Formula, Space group, Theory, Result
hexagonal TiNiGa, "P-62m, no. 189", r²SCAN, electric field gradient (EFG) V_zz at titanium nuclei 1.77 ×10²¹ V/m²; η of the EFG at Ti 0.96; abs(C_Q) for Ti 10.6 MHz; highest Ti NQR frequency 2.04 MHz; electric field gradient (EFG) V_zz at gallium nuclei 4.61 ×10²¹ V/m²; η of the EFG at Ga 0.24
trigonal PbBiInCl₆, "P-31c, no. 163", r²SCAN+rVV10, electric field gradient (EFG) V_zz at lead nuclei 5.53 ×10²¹ V/m²; η of the EFG at Pb 0.00; electric field gradient (EFG) V_zz at bismuth nuclei 2.75 ×10²¹ V/m²; η of the EFG at Bi 0.00; abs(C_Q) for Bi 28.0 MHz; highest Bi NQR frequency 4.67 MHz
Pd5Al, P-62m, r²SCAN, electric field gradient (EFG) V_zz at aluminum nuclei 0.05 ×10²¹ V/m²; η of the EFG at Al 0.00; abs(C_Q) for Al 0.176 MHz; highest Al NQR frequency 0.053 MHz
orthorhombic Sb(TeO₃)Cl, "Pnma, no. 62", r²SCAN+rVV10, electric field gradient (EFG) V_zz at antimony nuclei -34.6 ×10²¹ V/m²; η of the EFG at Sb 0.04; abs(C_Q) for Sb 455 MHz; highest Sb NQR frequency 136 MHz; electric field gradient (EFG) V_zz at tellurium nuclei -48.4 ×10²¹ V/m²; η of the EFG at Te 0.09
monoclinic OsSeS, "P2₁/c, no. 14", r²SCAN, electric field gradient (EFG) V_zz at selenium nuclei 25.2 ×10²¹ V/m²; η of the EFG at Se 0.25; electric field gradient (EFG) V_zz at sulfur nuclei 10.3 ×10²¹ V/m²; η of the EFG at S 0.24; abs(C_Q) for S 17.3 MHz; highest S NQR frequency 8.71 MHz
tetragonal Lu₂Co₂O₇, "I4₁/a, no. 88", r²SCAN+U, electric field gradient (EFG) V_zz at lutetium nuclei -30.3 ×10²¹ V/m²; η of the EFG at Lu 0.13; abs(C_Q) for Lu 2553 MHz; highest Lu NQR frequency 546 MHz; electric field gradient (EFG) V_zz at cobalt nuclei 13.0 ×10²¹ V/m²; η of the EFG at Co 0.88
SrIn8Bi6, R-3, r²SCAN+rVV10, electric field gradient (EFG) V_zz at strontium nuclei 1.27 ×10²¹ V/m²; η of the EFG at Sr 0.00; abs(C_Q) for Sr 9.36 MHz; highest Sr NQR frequency 1.56 MHz; electric field gradient (EFG) V_zz at bismuth nuclei -24.6 ×10²¹ V/m²; η of the EFG at Bi 0.18
monoclinic AgMo(SO₄)₂, "C2/m, no. 12", r²SCAN+U, electric field gradient (EFG) V_zz at silver nuclei -5.72 ×10²¹ V/m²; η of the EFG at Ag 0.61; electric field gradient (EFG) V_zz at molybdenum nuclei -1.23 ×10²¹ V/m²; η of the EFG at Mo 0.86; abs(C_Q) for Mo 0.652 MHz; highest Mo NQR frequency 0.176 MHz
cubic Zr₆Cu₁₆Al₇, "Fm-3m, no. 225", r²SCAN, electric field gradient (EFG) V_zz at zirconium nuclei 7.35 ×10²¹ V/m²; η of the EFG at Zr 0.00; abs(C_Q) for Zr 31.3 MHz; highest Zr NQR frequency 9.38 MHz
NaAg2BiO4, P4/nmm, r²SCAN, electric field gradient (EFG) V_zz at bismuth nuclei -37.7 ×10²¹ V/m²; η of the EFG at Bi 0.00; abs(C_Q) for Bi 385 MHz; highest Bi NQR frequency 64.2 MHz; electric field gradient (EFG) V_zz at oxygen nuclei 9.56 ×10²¹ V/m²; η of the EFG at O 0.88
hexagonal PtAlO₂, "P6₃/mmc, no. 194", r²SCAN, electric field gradient (EFG) V_zz at aluminum nuclei 0.94 ×10²¹ V/m²; η of the EFG at Al 0.00; abs(C_Q) for Al 3.33 MHz; highest Al NQR frequency 0.998 MHz; electric field gradient (EFG) V_zz at oxygen nuclei 6.88 ×10²¹ V/m²; η of the EFG at O 0.00
hexagonal LaAg₃(CN)₆·3H₂O, "P6₃/mcm, no. 193", r²SCAN+rVV10, electric field gradient (EFG) V_zz at carbon nuclei -6.32 ×10²¹ V/m²; η of the EFG at C 0.08; electric field gradient (EFG) V_zz at oxygen nuclei -14.9 ×10²¹ V/m²; η of the EFG at O 0.71; abs(C_Q) for O 9.22 MHz; highest O NQR frequency 2.56 MHz
triclinic C₁₈H₈CuF₄N₂O₄, "P-1, no. 2", r²SCAN+rVV10, electric field gradient (EFG) V_zz at copper nuclei -8.17 ×10²¹ V/m²; η of the EFG at Cu 0.14; abs(C_Q) for Cu 43.4 MHz; highest Cu NQR frequency 21.8 MHz
triclinic BiTe₂Br₄, "P-1, no. 2", r²SCAN+rVV10, electric field gradient (EFG) V_zz at bismuth nuclei -16.8 ×10²¹ V/m²; η of the EFG at Bi 0.21; abs(C_Q) for Bi 172 MHz; highest Bi NQR frequency 28.5 MHz
InTc3O12, R3c, r²SCAN, electric field gradient (EFG) V_zz at indium nuclei -1.08 ×10²¹ V/m²; η of the EFG at In 0.00; abs(C_Q) for In 20.2 MHz; highest In NQR frequency 3.37 MHz; electric field gradient (EFG) V_zz at technetium nuclei -2.93 ×10²¹ V/m²; η of the EFG at Tc 0.29
tetragonal MgZrNi₂, "P4/mmm, no. 123", r²SCAN, electric field gradient (EFG) V_zz at magnesium nuclei -0.60 ×10²¹ V/m²; η of the EFG at Mg 0.00; abs(C_Q) for Mg 2.91 MHz; highest Mg NQR frequency 0.873 MHz; electric field gradient (EFG) V_zz at zirconium nuclei 0.42 ×10²¹ V/m²; η of the EFG at Zr 0.00
rhombohedral Mn₂RuN, "R3m, no. 160", r²SCAN, electric field gradient (EFG) V_zz at ruthenium nuclei 3.20 ×10²¹ V/m²; η of the EFG at Ru 0.85; abs(C_Q) for Ru 35.6 MHz; highest Ru NQR frequency 9.65 MHz; electric field gradient (EFG) V_zz at nitrogen nuclei -0.82 ×10²¹ V/m²; η of the EFG at N 0.44
SrCuAs2, I4/mmm, r²SCAN, electric field gradient (EFG) V_zz at strontium nuclei -1.22 ×10²¹ V/m²; η of the EFG at Sr 0.00; abs(C_Q) for Sr 8.98 MHz; highest Sr NQR frequency 1.50 MHz; electric field gradient (EFG) V_zz at copper nuclei 1.65 ×10²¹ V/m²; η of the EFG at Cu 0.00
trigonal ZnSnTeO₆, "P-31c, no. 163", r²SCAN, electric field gradient (EFG) V_zz at tellurium nuclei 0.25 ×10²¹ V/m²; η of the EFG at Te 0.00; electric field gradient (EFG) V_zz at oxygen nuclei 12.6 ×10²¹ V/m²; η of the EFG at O 0.90; abs(C_Q) for O 7.79 MHz; highest O NQR frequency 2.09 MHz
Cr2Ni3Rh4, C2/m, r²SCAN, electric field gradient (EFG) V_zz at chromium nuclei -1.70 ×10²¹ V/m²; η of the EFG at Cr 0.75; abs(C_Q) for Cr 6.15 MHz; highest Cr NQR frequency 3.35 MHz
triclinic FeIBr, "P-1, no. 2", r²SCAN+U+rVV10, electric field gradient (EFG) V_zz at bromine nuclei -18.1 ×10²¹ V/m²; η of the EFG at Br 0.93; abs(C_Q) for Br 135 MHz; highest Br NQR frequency 76.8 MHz
tetragonal Sc₂AuGa₂, "P4/mbm, no. 127", r²SCAN, electric field gradient (EFG) V_zz at scandium nuclei -2.93 ×10²¹ V/m²; η of the EFG at Sc 0.05; abs(C_Q) for Sc 15.6 MHz; highest Sc NQR frequency 3.34 MHz; electric field gradient (EFG) V_zz at gallium nuclei -6.59 ×10²¹ V/m²; η of the EFG at Ga 0.13
Tl2Cr2TeS6, C2/m, r²SCAN, electric field gradient (EFG) V_zz at thallium nuclei -12.1 ×10²¹ V/m²; η of the EFG at Tl 0.06; electric field gradient (EFG) V_zz at chromium nuclei 0.32 ×10²¹ V/m²; η of the EFG at Cr 0.13; abs(C_Q) for Cr 1.14 MHz; highest Cr NQR frequency 0.574 MHz
triclinic C₁₇H₁₅ClO₅, "P-1, no. 2", r²SCAN+rVV10, electric field gradient (EFG) V_zz at chlorine nuclei 34.3 ×10²¹ V/m²; η of the EFG at Cl 0.18; abs(C_Q) for Cl 67.8 MHz; highest Cl NQR frequency 34.1 MHz